| Formula | Symmetry | Theory | Result |
|---|---|---|---|
| Ca₄N₂Te | Cmcm | DFT (r2SCAN) | distance to the next valence band 0.00 eV |
| LuCo2In | Pmma | DFT (PBEsol) | net moment 0.5 μB per atom |